Computed values

When a substitutional Sn impurity at the In site in wolframite-type InVO4 in #13 is calculated with r2SCAN with HSE06 band edges (remark: further charges may be stable), the zero phonon line (hole capture at charge 0) is 2.69 eV, the relaxation energy (hole capture at charge 0) is 0.42 eV, the mean phonon energy (hole capture at charge 0) is 79 meV, the lower bound on the Huang Rhys factor (hole capture at charge 0) is 5.3, the classical barrier to nonradiative capture (hole capture at charge 0) is 3.11 eV and the emission peak if radiative (hole capture at charge 0) is 2.27 eV. When antisite As on the S sublattice in ScAsS3 in #62 (4c (0.3, 0.25, 0.21)) is calculated with r2SCAN+rVV10 with HSE06 band edges, the zero phonon line (hole capture at charge -1) is 1.04 eV, the relaxation energy (hole capture at charge -1) is 0.32 eV, the mean phonon energy (hole capture at charge -1) is 29 meV, the lower bound on the Huang Rhys factor (hole capture at charge -1) is 11.2, the classical barrier to nonradiative capture (hole capture at charge -1) is 0.41 eV and the emission peak if radiative (hole capture at charge -1) is 0.72 eV. When a substitutional Cu impurity at the Mg site in B8 MgTe is calculated with r2SCAN+rVV10 with HSE06 band edges (remark: further charges may be stable), the zero phonon line (electron capture at charge 0) is 0.82 eV, the relaxation energy (electron capture at charge 0) is 0.26 eV, the mean phonon energy (electron capture at charge 0) is 19 meV, the lower bound on the Huang Rhys factor (electron capture at charge 0) is 13.8, the classical barrier to nonradiative capture (electron capture at charge 0) is 0.30 eV and the emission peak if radiative (electron capture at charge 0) is 0.56 eV. When a missing As atom in SiAs4Se8 in #216 is calculated with r2SCAN+rVV10 with HSE06 band edges (remark: further charges may be stable), the zero phonon line (electron capture at charge -2) is 0.51 eV, the relaxation energy (electron capture at charge -2) is 0.55 eV, the mean phonon energy (electron capture at charge -2) is 18 meV, the lower bound on the Huang Rhys factor (electron capture at charge -2) is 29.8 and the classical barrier to nonradiative capture (electron capture at charge -2) is 0.00 eV. When N on O's site in Ba2TiSnO6 in Fm-3m is calculated with r2SCAN with HSE06 band edges, the zero phonon line (electron capture at charge 0) is 2.68 eV, the relaxation energy (electron capture at charge 0) is 1.04 eV, the mean phonon energy (electron capture at charge 0) is 55 meV, the lower bound on the Huang Rhys factor (electron capture at charge 0) is 18.8, the classical barrier to nonradiative capture (electron capture at charge 0) is 0.64 eV and the emission peak if radiative (electron capture at charge 0) is 1.63 eV. When a substitutional Mg impurity at the Hg site in Hg2P2O7·2H2O in #2 (crystallographic site 2i, (x, y, z) = (0.19, 0.23, 0.02)) is calculated with r2SCAN with HSE06 band edges, the zero phonon line (electron capture at charge +1) is 2.87 eV, the relaxation energy (electron capture at charge +1) is 1.27 eV, the mean phonon energy (electron capture at charge +1) is 71 meV, the classical barrier to nonradiative capture (electron capture at charge +1) is 0.51 eV, the emission peak if radiative (electron capture at charge +1) is 1.61 eV and the emission width at 300 K (electron capture at charge +1) is 0.75 eV. We ran r2SCAN with HSE06 band edges on N on O's site in Er2Ge2O7 in P41212 (site 8b at 0.06 0.66 0.18) and found that its zero phonon line (electron capture at charge 0) is 3.25 eV, its relaxation energy (electron capture at charge 0) is 1.29 eV, its mean phonon energy (electron capture at charge 0) is 53 meV, its lower bound on the Huang Rhys factor (electron capture at charge 0) is 24.2 and its emission peak if radiative (electron capture at charge 0) is 1.96 eV. We ran r2SCAN+rVV10 with HSE06 band edges on a substitutional S impurity at the Br site in InBr3 in #148 and found that its zero phonon line (electron capture at charge 0) is 1.94 eV, its relaxation energy (electron capture at charge 0) is 0.64 eV, its mean phonon energy (electron capture at charge 0) is 23 meV, its lower bound on the Huang Rhys factor (electron capture at charge 0) is 28.0, its classical barrier to nonradiative capture (electron capture at charge 0) is 0.66 eV and its emission peak if radiative (electron capture at charge 0) is 1.30 eV. When F on S's site in 1T-PtS2 in P-3m1 is calculated with r2SCAN+rVV10 with HSE06 band edges, the zero phonon line (electron capture at charge +1) is 0.76 eV, the relaxation energy (electron capture at charge +1) is 0.07 eV, the emission peak if radiative (electron capture at charge +1) is 0.69 eV and the emission width at 300 K (electron capture at charge +1) is 0.15 eV. When a substitutional F impurity at the Se site in ordered MgTe0.5Se0.5 in #156 is calculated with r2SCAN+rVV10 with HSE06 band edges, the zero phonon line (hole capture at charge 0) is 2.23 eV, the relaxation energy (hole capture at charge 0) is 1.37 eV, the mean phonon energy (hole capture at charge 0) is 23 meV, the lower bound on the Huang Rhys factor (hole capture at charge 0) is 60.5, the classical barrier to nonradiative capture (hole capture at charge 0) is 0.14 eV and the emission peak if radiative (hole capture at charge 0) is 0.87 eV. We ran r2SCAN with HSE06 band edges on N vacancy in Ca2NF in Fd-3m and found that its zero phonon line (electron capture at charge +2) is 1.59 eV, its relaxation energy (electron capture at charge +2) is 0.64 eV, its mean phonon energy (electron capture at charge +2) is 47 meV, its lower bound on the Huang Rhys factor (electron capture at charge +2) is 13.5, its classical barrier to nonradiative capture (electron capture at charge +2) is 0.36 eV and its emission peak if radiative (electron capture at charge +2) is 0.95 eV. We ran r2SCAN with HSE06 band edges on a missing H atom in Cd(HF)(AsF6)2 in #14 and found that its zero phonon line (electron capture at charge 0) is 3.59 eV, its relaxation energy (electron capture at charge 0) is 2.24 eV, its mean phonon energy (electron capture at charge 0) is 51 meV, its lower bound on the Huang Rhys factor (electron capture at charge 0) is 44.0, its classical barrier to nonradiative capture (electron capture at charge 0) is 0.20 eV and its emission peak if radiative (electron capture at charge 0) is 1.35 eV. When P on Si's site in sillimanite (Al2SiO5) in Pnma is calculated with r2SCAN with HSE06 band edges, the zero phonon line (hole capture at charge 0) is 5.36 eV, the relaxation energy (hole capture at charge 0) is 3.49 eV, the mean phonon energy (hole capture at charge 0) is 60 meV, the lower bound on the Huang Rhys factor (hole capture at charge 0) is 57.8, the classical barrier to nonradiative capture (hole capture at charge 0) is 0.25 eV and the emission peak if radiative (hole capture at charge 0) is 1.88 eV.